Simulation summary

Ni7Ta2 in C2/m, No. 12
functional: r2SCAN meta-GGA
per-atom electron population of the occupied Ta(5d) states: 4.1
DOS-weighted average of E − E_F over occupied Ta 5d states: -3.09 eV
per-atom electron population of the occupied Ni(3d) states: 8.8
DOS-weighted average of E − E_F over occupied Ni 3d states: -2.25 eV

Si(110) contacted by VCoSi
functional: r2SCAN with HSE06 band edges
remark: this method failed its lab check
electron Schottky barrier: 0.54 eV
hole Schottky barrier: 0.58 eV

BaCa(BO3)F in Cm
functional: r2SCAN meta-GGA
C44: 25.1 GPa
C55: 32.5 GPa
C66: 6.4 GPa
C15: -1.6 GPa
C25: -1.4 GPa
C35: 0.4 GPa

Zr3Rh2PdZn2Al in Amm2
functional: r2SCAN meta-GGA
volume-specific absorption cross-section σ_abs/V of a small sphere in H₂O (400–700 nm): 14 μm²/μm³
volume-specific absorption cross-section σ_abs/V of a small sphere in H₂O (700–1350 nm): 5.4 μm²/μm³

Zn2La2Ca in Cmcm, No. 63
functional: r2SCAN meta-GGA
E_f: -0.2 eV/atom

GaPtHfLi in F-43m, No. 216
functional: DFT (PBEsol)
elastic constant C44: 112.1 GPa
median ħω of optical transitions: 3.278 eV
Poisson's ratio (Hill): 0.289
longitudinal sound speed in the polycrystalline material: 4.487 km s⁻¹
transverse sound velocity v_t of the polycrystalline aggregate: 2.444 km s⁻¹
Debye temperature derived from elastic moduli: 328.1 K

Ag2CaSrP2 in P-3m1, No. 164
functional: r2SCAN meta-GGA
ab-plane effective electron mass: 0.49 mₑ
electron effective mass along c: 2.4 mₑ

SnCdF6 in R-3, No. 148
functional: r2SCAN meta-GGA
calculated E_g^dir (with SOC): 4.88 eV

VCrSe4 in P-6m2, No. 187
functional: r2SCAN meta-GGA
Weiss temperature: -417 K

Ba6N3IBr2 in P-3m1
functional: r2SCAN+rVV10
hole effective mass m_h* in the (001) plane: 1.8 mₑ
hole effective mass along the c axis: 3.4 mₑ

wurtzite manganese sulfide
functional: r2SCAN meta-GGA
abs(C_Q) for S: 0.201 MHz
position of the highest-frequency peak in the sulfur NQR spectrum: 0.104 MHz

Al5Ag3 in Cmm2, No. 35
functional: EAM (force field)
frequency of the lowest Γ-point optical mode (negative values denote imaginary frequencies): 73.17 cm⁻¹

MoNi2Al in P4/mmm, +1.5% shear strain between [110] and [001]
functional: PET-OMat-S (machine-learned potential)
frequency of the lowest Γ-point optical mode (negative values denote imaginary frequencies): 153.8 cm⁻¹

MnAc2NaO6 in P2_1/c, No. 14
functional: r2SCAN+U
DOS at the Fermi level (SOC included): 0.65 per eV per atom

YKGeSe4 in P2_1, No. 4
functional: r2SCAN+rVV10
hole effective mass along the b axis: 0.30 mₑ
hole effective mass at 6 degrees from the crystallographic a direction: 3.2 mₑ
effective hole mass along a direction tilted 6° from the normal to the a–b plane: 7.4 mₑ

C11H10Br2O2 in P-1, No. 2
functional: r2SCAN+rVV10
hole effective mass at 12 degrees from the crystallographic a direction: 5.8 mₑ
hole effective mass m_h* at 11° from the b* axis: 8.9 mₑ

tetragonal red lead
functional: r2SCAN meta-GGA
highest lattice vibrational frequency: 561 cm⁻¹
average phonon wavenumber: 250 cm⁻¹
T_D derived from the average phonon frequency: 479 K
maximum phonon gap: 10 cm⁻¹
vibrational energy at 0 K: 46.4 meV per atom
constant-volume specific heat (Cv, 298 K): 0.218 J/(g K)

Hg2Sr in P6/mmm, No. 191
functional: r2SCAN meta-GGA
hyperbolic bandwidth: 0.00 eV
absorptive part ε_2 of the interband dielectric function averaged from 800 to 2500 nm: 26

D022 TiAl3 in I4/mmm
functional: r2SCAN, from the optical spectrum
Drude plasma energy ħω_p: 4.41 eV

CuCr(PO4)2 in P21/m, at 600 K
functional: r2SCAN+U
lattice contribution to the thermal conductivity: 3.9 W/m·K
phonon thermal conductivity of the isotopically pure crystal: 3.9 W/m·K
lattice thermal conductivity κ_L for 100 nm grains: 3.0 W/m·K
phonon thermal diffusivity D_ph: 1.1 mm²/s
C_V: 3.40 MJ/(m³ K)
heat-capacity-weighted anharmonic linewidth (% of frequency): 3.1

Cu2HgSiTe4(110) (I-42m)/WSe2(0001) (P6_3/mmc)
functional: r2SCAN+rVV10
work of interfacial separation: 0.21 J m⁻²
minimum atom–atom distance between film and substrate: 2.47 Å
dipole-induced potential shift at the interface: 0.59 eV

tungstenite (tungsten disulfide) in P6_3/mmc, No. 194, sulfur divacancy
functional: HSE06 hybrid DFT
remark: shallow levels aren't counted
maximum stable charge: 0 e

Fe2MnNb3 in P4/mmm, No. 123
functional: AM05
remark: doubtful
DOS within ~0.2 eV of E_F: 0.736 states/eV per atom
largest local magnetic moment (spin contribution): 1.079 μ_B

NiCoFeMn(100) slab in I-4m2, No. 119, film 3.5 angstroms in thickness
functional: HSEsol
vacuum work function: 4.3 eV

tungsten oxytetrafluoride in I4, No. 79, niobium substituting for tungsten
functional: r2SCAN+rVV10 with HSE06 band edges
remark: further charges may be stable
ZPL energy for electron capture by the 0 charge state: 3.75 eV
relaxation energy for electron capture in charge state 0: 2.05 eV
average phonon energy ⟨ħω⟩ for electron trapping at a defect of charge 0: 44 meV
S (Huang–Rhys, lower bound) for e⁻ capture at q = 0: 46.8
classical ΔE_b for nonradiative electron capture at charge 0: 0.35 eV
photoluminescence peak energy for radiative recombination of a conduction-band electron with the defect in charge state 0: 1.70 eV

Sr2CuSi in R3m
functional: r2SCAN meta-GGA
negative of the reaction energy for N2 uptake: 4.32 eV per molecule
first-step N2 uptake by mass: 3.5 %

MoNi3As3 in Pbam
functional: r2SCAN+rVV10
E_f: -0.3 eV/atom

alpha-Hf2O(PO4)2 in C2/m, at 600 K
functional: r2SCAN meta-GGA
median v_g of heat-carrying phonons along the direction of lowest κ: 1.6 km s⁻¹
median lifetime of heat-carrying phonons along the direction of lowest thermal conductivity: 8.0 ps

Cd5Zn3K2P2As4 in Fmm2, No. 42
functional: HSE06 hybrid DFT
calculated bandgap energy: 0.9 eV

strontium selenate in Cmcm, No. 63, 300 K
functional: r2SCAN meta-GGA
frequency at 90% cumulative lattice thermal conductivity for 100 nm grains: 142 cm⁻¹

Ca2Pd4Sn3Sb in P-4m2, 121Sb Mössbauer spectrum
functional: r2SCAN meta-GGA
isomer shift (IS) at the Sb site relative to InSb: 0.10 mm/s
Sb quadrupole interaction eQV_zz: 6.80 mm/s
electric field gradient V_zz at Sb: -15.5 ×10²¹ V/m²
asymmetry parameter of the electric field gradient at Sb: 0.00

FeMo5Ta6 in Immm, No. 71
functional: r2SCAN meta-GGA
DOS at the Fermi level (SOC included): 0.57 per eV per atom